Simulation summary

formula	symmetry	system	method	remark	result	experiment
InRu3Ta2	P4/mmm, no. 123	-	r2SCAN	-	net spin moment with SOC 0.36 μB per formula unit	-
ClCrO4Sr2	Pbcm, no. 57	-	r²SCAN+U shifted to the HSE06 gap	-	calculated blueshift of the absorption onset from the bandgap 0.17 eV; direct absorption edge (α = 10 μm⁻¹) 4.73 eV; direct absorption coefficient at 589 nm 0.00 per μm; η_max of an ideal 0.5 μm thick solar cell (direct transitions only) 5.7 %	-
film of a-Si0.8Tm0.2O1.9 on In2AsP	-	-	dielectric-dependent PBE0	a learned potential made the glass; this method failed its lab check; 4f levels left out	calculated electronic band gap of the insulating layer 8.407 eV	-
AlB2CoFe	Amm2, no. 38	-	r2SCAN	-	L* (CIELAB colour) 70; colour parameter a* 4; CIELAB b* (+ yellow, − blue) 1; CIELAB chroma 4	-
LaP (100) (Fm-3m) covered by Fe (100) (Im-3m)	-	-	r²SCAN+rVV10	-	d_min (film–substrate) 2.33 angstrom; potential step due to the interface dipole 0.41 eV	-
AlCr4Se8	F-43m, no. 216	-	r2SCAN	-	one-dimensional rms displacement of Al atoms at 298 K 0.099 angstrom; one-dimensional rms displacement of Cr atoms at 298 K 0.109 angstrom; one-dimensional rms displacement of Se atoms at 298 K 0.105 angstrom	-
SrZn2(AsO4)2	P21/c	interstitial H	r²SCAN with HSE06 band edges	-	unpaired electron count at charge +1 0.00; unpaired electron count at charge 0 1; unpaired electron count at charge -1 0.00	-
Cs2Cu2Po4Ti	C222, no. 21	-	r²SCAN+rVV10	-	electric field gradient Vzz at Cs -4.96 ×10²¹ V/m²; η of the EFG at Cs 0.08; abs(CQ) for Cs 0.411 MHz; highest NQR transition frequency for Cs 0.088 MHz; electric field gradient Vzz at Ti -0.051 ×10²¹ V/m²; η of the EFG at Ti 0.93	-
tetragonal TlS	I4/mcm	-	HSE06	-	calculated energy band gap 1.6 eV	band gap = 0.9 eV
YAgIn	P-6m2	-	r2SCAN	-	cell volume per atom 24 Å³ per atom	-
Cl4RbSTa	C2, no. 5	-	PET-OMAD-S (machine-learned potential)	-	cell volume per atom 27 Å³ per atom	-
BiInSn	R3m, no. 160	-	r²SCAN+rVV10	-	crystallographic density Dx 8.53 g/cc; energy relative to competing phases 76 meV/atom; cohesive energy Ec 2.84 eV per atom; N(EF) 0.48 per eV per atom	-
CdIr2Te4	Fd-3m, no. 227	-	HSE06 with spin-orbit coupling	-	HSE06+SOC band gap 0.74 eV; E_inv (HSE06, negative for inverted bands) 1.37 eV	-
Cl4NbOTl	C2, no. 5	-	r²SCAN+rVV10 shifted to the HSE06 gap	-	refractive index for 589 nm light polarised parallel to the b-axis 2.18; refractive index n at 589 nm for polarisation normal to (100) 2.22; refractive index n in the crystallographic c direction at λ = 589 nm 2.42	-
GaHfTiZn	I-4m2, no. 119	-	HSE06	-	C13 92.55 GPa; C33 156.8 GPa; C44 92.20 GPa; Poisson's ratio (Voigt–Reuss–Hill average) 0.315; longitudinal wave speed cL in a polycrystal 4.529 km/s; S-wave velocity of the polycrystalline material 2.352 km/s	-
SrBiO3 (10-1) (P21/c) covered by HfS3 (001) (P21/m)	-	-	r²SCAN+rVV10	-	work of separation W_sep 0.661 J m-2; d_min (film–substrate) 1.60 angstrom; potential step due to the interface dipole 1.04 eV	-
Ba3Bi3Pt2	Cmcm, no. 63	-	r²SCAN+rVV10	-	DOS at the Fermi level 0.37 per eV per atom	-
HfZrCoAs	P21/m	(001) surface, 14.0 Å film	mBEEF	-	electron work function 2.6 eV	-
InLuPt	P-62m, no. 189	-	r2SCAN	-	Re(ε) at 633 nm 5.0; imaginary part of the relative permittivity at 633 nm 17	-
TaB (010) (Cmcm) covered by TiW (100) (Fd-3m) [bcc (100)]	-	-	r²SCAN+rVV10	-	work of separation W_sep 7.34 J m-2; d_min (film–substrate) 2.48 angstrom; Φ(TiW) − Φ(TaB) -0.66 eV	-
Cl4I2MnRb2	I4/mmm, no. 139	-	r²SCAN+U+rVV10	-	magnetic transition temperature from mean-field theory (MFT) 826 K; θCW 826 K; magnon band width 285 meV	-
Ag2BaGa2	P4/nmm, no. 129	-	r2SCAN	-	incompressibility 55 GPa	-
Hf2TiSe6	R-3	-1.5% biaxial strain in the (0001) plane	r²SCAN+D3(BJ)	-	lowest optical phonon frequency at Γ (imaginary shown as negative) 59.28 cm^-1	-
ecandrewsite (O3TiZn)	-	-	r²SCAN with spin–orbit coupling	-	spin splitting of the valence band 0.00 meV; valence-band spin-splitting coefficient α 0.00 eV Å; SOC-induced conduction-band spin splitting 0.00 meV; SOC-induced spin-splitting parameter α (conduction band) 0.00 eV Å	-
Ba8FeNb6O24	C2/m, no. 12	-	r²SCAN+U shifted to the HSE06 gap	-	calculated blueshift of the absorption onset from the bandgap 0.32 eV; direct absorption edge (α = 10 μm⁻¹) 4.40 eV; direct absorption coefficient at 589 nm 0.00 per μm; η_max of an ideal 0.5 μm thick solar cell (direct transitions only) 12.3 %	-
C2SSnTi4	P-6m2, no. 187	-	r2SCAN	-	average interband contribution to Im(ε) in the 800–2500 nm range 34	-
AsCrORa	P4/nmm, no. 129	-	r²SCAN+rVV10	-	dNN(Cr–As) 2.51 angstrom; dNN(Ra–O) 2.57 angstrom	-
HP2-S2Si	-	Al-for-Si substitution, on the 4e position, fractional coordinates 0.37, 0.13, 0.0	r²SCAN with HSE06 band edges	further charges may be stable	acceptor level (-/0) above Ev 1.11 eV; acceptor level (-/0) below Ec 2.75 eV	-
Pd5Sr7	C2/m, no. 12	-	r2SCAN	-	shear modulus G 13 GPa; E 34 GPa	-
Cl6CrInSn	P3, no. 143	applied [1-100]–[11-20] shear of +4.5%	rVV10	-	magnetization M 0.3 μB per atom	-
B2CaMnO6 (10-14)	R-3, no. 148	O termination above O and B, from the bulk band edges	r²SCAN+U	-	valence band maximum below the vacuum level 7.5 eV	-
GeMn7	Fm-3m, no. 225	-	PBEsol+SOC	-	N(E) within ~0.2 eV of EF 1.472 states/eV per atom; largest single-site spin moment (m_max) 3.374 μB; largest absolute orbital contribution to an atom's magnetic moment 0.005 μB	-